Calculations on ScAlN2 (#160) (on the lattice of GaAlN2) with DFT-PBE yield a calculated lowest direct band-gap energy E_dir of 3.182 eV. Calculations on MnCrCl4 (#43) with r2SCAN+U+rVV10 (remark: the magnetic order is undecided) yield a net magnetization of 0.17 μB/atom. Calculations on KPdCrF6 (F-43m) with hybrid DFT (HSE06) yield a max. atomic moment of 2.47 Bohr magnetons, a magnetic polarization J of 0.43 T and an energy by which FM order is favored over the best competing order of 19 meV per magnetic atom. Calculations on GaB2P3 (P3m1) with DFT-PBE yield a lowest optical phonon frequency at Γ (imaginary shown as negative) of 102.8 1/cm. With DFT (r2SCAN), we obtain for CaCl2 (P42/nmc) a r2SCAN electronic dielectric constant of 2.96. With DFT (r2SCAN), we obtain for CeCuPb (P63mc) a density ρ of 9.30 g cm⁻³, an energy relative to the most stable decomposition products of 21 meV per atom, a cohesive energy (E_coh) of 4.04 eV per atom and a total density of states (TDOS) at E_F of 0.03 per eV per atom. Calculations on Ag2Se (#90) with hybrid DFT (HSE06) yield a calculated direct band gap of 1.34 eV. In experiments on Ag2Se (β, orthorhombic, P212121), the band gap is 0.15 eV (bulk). Calculations on Li2RaBaH6 (#194) with DFT (r2SCAN) yield a density ρ of 4.75 g cm⁻³, an energy relative to the most stable decomposition products of 12 meV per atom and a cohesive energy (E_coh) of 2.65 eV per atom. Calculations on NbAlC (#129) with revPBE yield an average DOS within approximately ±0.2 eV of the Fermi level of 0.451 states/eV per atom. With DFT (r2SCAN), we obtain for CaGeSi (#186) (no spin) a density ρ of 3.44 g cm⁻³, a cohesive energy (E_coh) of 4.02 eV per atom and a total density of states (TDOS) at E_F of 0.10 per eV per atom. Calculations on TiHfC2 (#141) with DFT (r2SCAN) yield a formation energy of -1.04 eV per atom. With DFT-PBE, we obtain for Lu (P63/mmc) a lowest optical phonon frequency at Γ (imaginary shown as negative) of 71.49 1/cm.